r²SCAN+U gives LiNbO3-type nickel titanium oxide a unit cell volume (hexagonal axes) of 303.3 Å³, a number of formula units Z of 6 and a volume per atom of 10.11 Å³.

PBE+D3(BJ) gives ReSTe [R3m, No. 160] a unit cell volume (hexagonal axes, 9 atoms) of 178.5 Å³.

DFT-PBEsol gives Ga₃AlAs₃Sb [R3m, No. 160] a unit cell volume (hexagonal axes) of 580.1 Å³, a number of formula units Z of 3 and a volume per atom of 24.17 Å³.

SevenNet-0 (machine-learned potential) predicts that Tl₂PbCl₄ [C2/m, No. 12] (remark: doubtful: it relaxed to a cell whose proportions differ from the given one's by over 8%) has a unit cell volume of 485.5 Å³ and a number of atoms in the cell of 14.

MS-B86bl predicts that In₄Bi₃Sb [I4mm, No. 107] has a unit cell volume (Z = 2) of 476.5 Å³.

PET-MAD-S 1.6 (machine-learned potential) gives Al₃B₂As₅ [Imm2, No. 44] a unit cell volume of 379.0 Å³ and a number of atoms in the cell of 20.

DFT-HSE06 predicts that TaVGe [Imma, No. 74] has a unit cell volume (Z = 4) of 179.0 Å³.

DFT-r2SCAN predicts that anatase hafnium dioxide has a unit cell volume of 168.1 Å³, a number of atoms in the cell of 12 and a volume per atom of 14.01 Å³.